L12 ScPd3 [Pm-3m]; DFT (r2SCAN); Drude plasma energy 4.9 eV; rms electron speed at E_F 0.48 ×10⁶ m/s; density of states at the Fermi level for both spins 0.62 per eV per atom; electron–phonon mass-enhancement parameter λ 0.25; λ_tr 0.26; phonon energy ħω where cumulative λ_tr(ω) reaches λ_tr/2 15 meV
Ti3GeO [Cmcm, no. 63]; DFT (r2SCAN); Drude plasma energy 2.9 eV; rms electron speed at E_F 0.30 ×10⁶ m/s; ħω_ln 26 meV; α²F(ω)/ω-weighted RMS phonon energy 33 meV; λ⟨(ħω)²⟩ 480 meV²; phonon energy at which the cumulative electron-phonon coupling λ(ω) reaches half its total 28 meV